DFT results

According to r2SCAN, Ta5Nb4Rh (P4/mmm) has a ρλ along the worst axis of 15.6 ×10⁻¹⁶ Ω m².

At the r2SCAN level, CoFeRhO4 (P4122) shows an asymptotic Curie temperature of -329 K, an energy span of the magnon dispersion of 73 meV and an exchange stiffness of 4.5 pJ/m.